Simulation summary

Calculations on trigonal Au2CaGe2Y (P-3m1) with PET-OMat-S (machine-learned potential) yield a G_VRH of 32.73 GPa, a modulus of elasticity (Hill average) of 84.48 GPa, a C11 of 155.1 GPa, a C12 of 68.95 GPa, a C13 of 45.65 GPa and a C33 of 60.44 GPa. Calculations on orthorhombic GaGd3O (Pnma) (temperature: 300) with DFT (r2SCAN) yield a four-phonon (4ph) share of scattering among the phonons responsible for heat transport at room temperature from the Peierls–Boltzmann equation in r2SCAN of 4.4 % and a phonon mean free path at 50% cumulative lattice thermal conductivity at room temperature (BTE, r2SCAN) of 29.5 nm. Calculations on Ra3SrTe4 (Cmmm) with r²SCAN+rVV10 shifted to the HSE06 gap yield a zero-frequency electronic refractive index of 2.30, an ε_inf of 5.29, an index of refraction at 589 nm of 2.49, a static electronic birefringence of 0.004, a birefringence at a wavelength of 589 nm of 0.007 and an E_onset (direct absorption, α = 1/μm) of 2.75 eV. Calculations on the (001) surface of VO2 (P4/ncc) (ending in VO2 over VO2) with r²SCAN+U yield a shift of the outer V atoms toward the vacuum, relative to the slab midplane of -0.07 angstrom.